Computed values

When tetragonal F$_{4}$Mn in No. 136 is calculated with HSE06 hybrid DFT, the size of the largest magnetic moment inside any manganese atomic sphere is 2.39 μ_B. When (HfO$_{2}$)$_{0.46}$(TiO$_{2}$)$_{0.37}$(ZrO$_{2}$)$_{0.17}$ glass is calculated with r2SCAN with HSE06's shift (remark: a learned potential made the glass), the calculated Tauc gap is 4.309 eV and the RI at 633 nm is 2.224. When the c-BN(001)–Ti$_{3}$Ga interface is calculated with r2SCAN with HSE06 band edges (remark: this method failed its lab check), the Schottky barrier height for electrons is 2.80 eV and the Schottky barrier height for holes is 2.98 eV. When Cr$_{3}$C$_{2}$(001) (Pnma) covered by YZn(100) (Pm-3m) is calculated with r2SCAN+rVV10, the W$_{sep}$ is 3.30 J m-2, the minimum distance across the interface d$_{min}$ is 2.16 Å and the CPD is -0.49 eV.